Computed values

hexagonal WSe2 [P6_3/mmc] / r2SCAN / r2SCAN electron-phonon coupling constant λ at a doping of 0.05 electrons per atom: 0.44 / logarithmic moment ω_log of the r2SCAN Eliashberg spectral function at a doping level of 0.05 e⁻/atom: 12.7 meV / r2SCAN superconducting transition temperature from anisotropic theory with 0.05 added electrons per atom: 1.0 K / r2SCAN-calculated critical temperature for superconductivity at an electron doping level of 0.05 per atom: 1.0 K